Task: estimate the HSE06 result for Li2Hf3O7 (space group No. 2).
Answer: volume of the conventional unit cell 307.9 Å³ and number of atoms in the cell 24

Q: What does PBE+U give for BaLa2Mn2O7 (space group No. 63)?
A: The volume of the conventional unit cell (Z = 4) is 663.8 Å³.

Q: What does HSE12 give for Co3Pt6Cu2Ni (space group No. 12)?
A: The volume of the conventional unit cell (Z = 2) is 336.5 Å³.

Q: What does LDA give for Pt3Ag5 (space group No. 65)?
A: The volume of the conventional unit cell (16 atoms) is 248.3 Å³.

Task: estimate the r2SCAN result for CaIn2Ga (space group P4/mmm).
Answer: volume of the conventional unit cell (4 atoms) 95.08 Å³

Task: estimate the PBEsol result for TiTa2Ru3 (space group No. 123).
Answer: volume of the conventional unit cell 90.07 Å³, number of formula units Z 1 and volume per atom 15.01 Å³

Q: What does r2SCAN give for CoTi6N3 (space group No. 11)?
A: The volume of the conventional unit cell (Z = 2) is 239.4 Å³.

Q: What does PBEsol give for MgTi2Ir2 (space group No. 127)?
A: The volume of the conventional unit cell is 160.8 Å³ and the number of atoms in the cell is 10.